DFT results

Task: estimate the r²SCAN result for the titanium cobalt germanide TiCoGe2 [Pbam].
Answer: bulk elastic modulus 154 GPa

Q: What does r2SCAN+rVV10 give for CsCuZrSeS2 [Cmcm]?
A: The Se-site V_zz is 2.32 ×10²¹ V/m², the EFG asymmetry parameter η at the Se site is 0.58, the S-site V_zz is 3.25 ×10²¹ V/m², the EFG asymmetry parameter η at the S site is 0.47, the S quadrupolar coupling constant C_Q (absolute value) is 5.45 MHz and the highest pure quadrupole resonance frequency of sulfur is 2.83 MHz.

Task: estimate the r2SCAN+rVV10 with HSE06 band edges result for rhombohedral Ga3PO7(11-20)/rhombohedral CuInO2(01-12).
Answer: valence band offset ΔE_v (positive if lower in CuInO2) -3.17 eV and conduction band offset ΔE_c (positive if lower in CuInO2) 0.61 eV

Task: estimate the r2SCAN+SOC result for electrons in Be2GeSiP4 [I-4] (remark: The undoped crystal's own electrons and holes change the coefficient by 10 μV/K or more up to 10¹⁸ per cm³ at 900 K, and the second set's often at heavier doping and lower temperature too. Those values hang on the gap, and on giving electrons and holes the same relaxation time. r2SCAN usually makes a gap too narrow. HSE06 gives these bands a gap of 1.55 eV).
Answer: Seebeck coefficient (1e+18 cm⁻³ doping, 300 K) -357 μV/K, Seebeck coefficient (1e+19 cm⁻³ doping, 300 K) -173 μV/K and Seebeck coefficient (1e+20 cm⁻³ doping, 300 K) -55 μV/K

Q: What does r²SCAN give for the Mg-Ag compound MgAg5 [R32]?
A: The imaginary part of the interband dielectric function at 3 eV is 1.6 and the imaginary part of the interband dielectric function at 5 eV is 3.7.

Task: estimate the r2SCAN+rVV10 result for CsCmTe2 [R-3m].
Answer: ⟨V_Bader⟩(Cs) 40.3 Å³, mean atomic basin volume of curium from Bader analysis 22.5 Å³ and ⟨V_Bader⟩(Te) 49.0 Å³

Q: What does r²SCAN give for Li1 O4 Rb1 Te1 [I-4]?
A: The lowest ω_opt(Γ) (< 0 if imaginary) is 86.54 cm⁻¹, the one-third of the trace of the high-frequency dielectric tensor is 2.498, the direction-averaged n(0) is 1.581 and the birefringence n_∥ − n_⊥ relative to the optic axis is 0.018.

Q: What does HSE06+SOC give for holes in SbO(AsO4) [P212121] (remark: The holes are so heavy that they may hop rather than move in bands, which the calculation assumes)?
A: The Seebeck coefficient (1e+18 cm⁻³ doping, 300 K) is 762 μV/K, the Seebeck coefficient (1e+19 cm⁻³ doping, 300 K) is 563 μV/K, the Seebeck coefficient (1e+20 cm⁻³ doping, 300 K) is 365 μV/K and the Seebeck coefficient (1e+21 cm⁻³ doping, 300 K) is 162 μV/K.

Q: What does r²SCAN give for the Sc-Mg-Ga compound ScMg2Ga3 [P4/mmm]?
A: The Sc-site V_zz is 1.30 ×10²¹ V/m², the EFG asymmetry parameter η at the Sc site is 0.00, the Sc quadrupolar coupling constant C_Q (absolute value) is 6.93 MHz, the highest pure quadrupole resonance frequency of scandium is 1.48 MHz, the Mg-site V_zz is 0.16 ×10²¹ V/m² and the EFG asymmetry parameter η at the Mg site is 0.00.

Task: estimate the r²SCAN result for the lanthanum manganese copper antimonide La2Mn3Cu9Sb7 [P-6].
Answer: ρ_calc 7.71 g/cm^3, E_hull (compound itself excluded from the hull) 73 meV/atom, cohesive energy (E_coh) 3.67 eV/atom and electronic DOS g(E_F) 0.11 per eV per atom

Task: estimate the r²SCAN result for Mg3CuSn [Pmma].
Answer: per-atom electron population of the occupied Cu(3d) states 9.9, centre of gravity of the occupied Cu 3d states with respect to the Fermi energy -3.30 eV, per-atom electron population of the occupied Sn(5s) states 1.8, centre of gravity of the occupied Sn 5s states with respect to the Fermi energy -7.42 eV, per-atom electron population of the occupied Sn(5p) states 3.7 and centre of gravity of the occupied Sn 5p states with respect to the Fermi energy -3.07 eV

Q: What does r²SCAN give for the sodium palladium fluoride Na2PdF4 [P2_1/c]?
A: The rms displacement of Na along the a axis at 298 K is 0.124 Å, the Na rms displacement from equilibrium along b, ⟨u_b²⟩^(1/2), at 298 K is 0.122 Å, the Na c-axis RMS displacement at 298 K is 0.140 Å, the rms displacement of Pd along the a axis at 298 K is 0.107 Å, the Pd rms displacement from equilibrium along b, ⟨u_b²⟩^(1/2), at 298 K is 0.092 Å and the Pd c-axis RMS displacement at 298 K is 0.102 Å.

Q: What does r2SCAN+U give for the (110) surface of cesium manganese fluoride Cs3MnF7 [P4/mbm] (outermost layer a half layer of Cs2F2, subsurface Cs)?
A: The vertical relaxation of surface cesium (negative towards the centre of the slab) is -0.38 Å and the vertical relaxation of surface fluorine (negative towards the centre of the slab) is -0.30 Å.

Q: What does r²SCAN give for the lanthanum indium bromide La5In3Br [P6_3/mcm]?
A: The La 5d partial density of states at the Fermi level per eV per La atom is 0.71, the La 4f partial density of states at the Fermi level per eV per La atom is 0.084, the In 5s partial density of states at the Fermi level per eV per In atom is 0.033, the In 5p partial density of states at the Fermi level per eV per In atom is 0.72 and the Br 4p partial density of states at the Fermi level per eV per Br atom is 0.039.

Task: estimate the HSE result for P on Al's site in amorphous LaAlO3 (remark: this method missed its lab check; a learned potential made the glass; only 2 of 6 sites gave a value).
Answer: standard deviation of the site distribution of vertical levels for the +1 to +2 transition, referenced to the valence band top 0.29 eV and standard deviation of the site distribution of vertical levels for the +1 to 0 transition, referenced to the valence band top 0.35 eV

Task: estimate the HSE result for Pb1 Sb2 Te4 [R-3m].
Answer: computed monolayer band gap 1.17 eV

Task: estimate the r²SCAN result for Ti2InSb3 [P-4m2].
Answer: Ti-site V_zz -1.74 ×10²¹ V/m², EFG asymmetry parameter η at the Ti site 0.82, Ti quadrupolar coupling constant C_Q (absolute value) 10.4 MHz, highest pure quadrupole resonance frequency of titanium 2.06 MHz, In-site V_zz -8.44 ×10²¹ V/m² and EFG asymmetry parameter η at the In site 0.02

Task: estimate the r²SCAN result for the (10-11) surface of copper gallium aluminum oxide Cu2GaAlO4 [P-3m1] (outermost layer a half layer of Ga, subsurface O).
Answer: E_surf 1.4 J m-2

Task: estimate the r2SCAN+rVV10 result for amorphous In49Ga32Mg12Zn7 oxide (remark: a learned potential made the glass).
Answer: harmonic heat capacity at 500 K 0.499 kJ/(kg K) and harmonic heat capacity at 600 K 0.514 kJ/(kg K)

Task: estimate the r2SCAN+rVV10 result for the barium iodide BaI3 [P-1].
Answer: average volume per atom 47 Å^3/atom

Task: estimate the r2SCAN+rVV10 result for the 2D heterostructure PtSe2/Mo0.25W0.75S2.
Answer: binding energy E_b 15.9 meV Å⁻², interlayer distance 3.42 Å and interface dipole Δ -0.0210 eV

Task: estimate the r²SCAN result for the barium copper germanide BaCu3Ge2 [P6/mmm].
Answer: shear elastic modulus 27 GPa and tensile modulus 73 GPa

Q: What does r²SCAN give for the neodymium nickel boride NdNi12B6 [Cmc2_1]?
A: The ⟨V_Bader⟩(Nd) is 18.1 Å³, the ⟨V_Bader⟩(Ni) is 10.5 Å³ and the ⟨V_Bader⟩(B) is 7.8 Å³.

Task: estimate the r2SCAN+SOC result for n-type carriers in calcium gallium oxide Ca5Ga6O14 [Cmc2_1].
Answer: maximum PF/τ at room temperature 2.6 ×10¹⁰ W/(m K² s), maximum PF/τ at 600 K 7.2 ×10¹⁰ W/(m K² s) and maximum PF/τ at 900 K 13 ×10¹⁰ W/(m K² s)